silicon arsenide [I4mm]
functional: r2SCAN
conventional cell volume: 74.02 Å³
number of atoms in the cell: 4

Sc3Ni2Al4 [P-6]
functional: r2SCAN
volume of the conventional unit cell (Z = 1): 149.0 Å³

PdBrCl [Cc]
functional: LDA
cell volume V (Z = 4): 265.5 Å³

zinc-blende SnGe
functional: revTPSS
cell volume (8 atoms): 231.4 Å³
volume per atom: 28.93 Å³

LiSrP [P-62m]
functional: LDA
cell volume (9 atoms): 190.0 Å³

SrNiGeO4 [Pnma]
functional: PBE+U
conventional cell volume: 399.6 Å³
number of formula units Z: 4
volume per atom: 14.27 Å³

Sc2Ni2SnSe [R3m]
functional: PBEsol
unit cell volume (hexagonal axes, 18 atoms): 314.6 Å³
volume per atom: 17.48 Å³

SrCaGe2 [Amm2]
functional: r2SCAN
cell volume V: 214.4 Å³
number of formula units Z: 2

SiO2 [P21]
functional: non-SCC DFTB (tight binding)
unit cell volume (12 atoms): 166.9 Å³

VNO [P21/c]
functional: r2SCAN
cell volume V (Z = 4): 107.1 Å³

KPb2 [Fd-3m]
functional: r2SCAN
cell volume: 847.4 Å³
number of atoms in the cell: 24

Ga-III [I4/mmm]
functional: PET-OMat-S (machine-learned potential)
unit-cell volume: 37.71 Å³
number of atoms in the cell: 2
volume per atom: 18.86 Å³